Rb3HgCl5 (I4/mcm); r2SCAN+rVV10 shifted to the HSE06 gap; onset of direct absorption at 1 per μm 4.00 eV; computed onset above band gap 0.09 eV; onset of direct absorption at 10 per μm 4.49 eV; direct absorption at 589 nm 0.00 per μm; efficiency of an ideal solar cell 0.5 μm thick by direct absorption 0.0 %
C32H30N4O4 (P-1); r2SCAN+rVV10 shifted to the HSE06 gap; onset of direct absorption at 1 per μm 4.76 eV; computed onset above band gap 0.05 eV; onset of direct absorption at 10 per μm 5.12 eV; direct absorption at 589 nm 0.00 per μm; efficiency of an ideal solar cell 0.5 μm thick by direct absorption 0.0 %